Computed values

According to r2SCAN+U, a (01-12)-oriented surface of 1:2 ordered perovskite Ba3CoNb2O9 (outermost layer half a layer of O, subsurface BaNbO) has a theoretical Eg(surface) of 2.54 eV.

According to r2SCAN, a (001)-oriented surface of Al4O7Sr [C2/c, monoclinic] (outermost layer O, subsurface O and O) has a theoretical Eg(surface) of 4.13 eV.

According to r2SCAN+rVV10, a (10-12)-oriented surface of BaCa2Se3 [P-3m1, trigonal] (outermost layer BaCa2Se3, subsurface BaCa2Se3) has a theoretical Eg(surface) of 2.18 eV.

At the r2SCAN level, the (101) surface of Ho3PON4 [I4/mcm] (ending in half a plane of ON2 over Ho, N, HoP, N, Ho, ON2 and Ho) (remark: 4f levels left out) shows a theoretical Eg(surface) of 2.05 eV.

At the r2SCAN level, a (100)-oriented surface of InS6Tb3 [Pnnm, orthorhombic] (outermost layer S, subsurface half a layer of Tb, TbS and 2 S) (remark: 4f levels left out) shows a theoretical Eg(surface) of 1.31 eV.

According to r2SCAN, a (100)-oriented surface of Ge2O5Sr [P-1, triclinic] (outermost layer O, subsurface Sr) has a theoretical Eg(surface) of 2.16 eV.

At the r2SCAN level, a (02-21)-oriented surface of Ag3CuO2 [R-3m, rhombohedral] (outermost layer O, subsurface Ag3Cu) shows a theoretical Eg(surface) of 0.33 eV.

According to r2SCAN, a (111)-oriented surface of Mg5O6Zn [C2/m, monoclinic] (outermost layer Mg2O2, subsurface MgZnO2) has a theoretical Eg(surface) of 3.26 eV.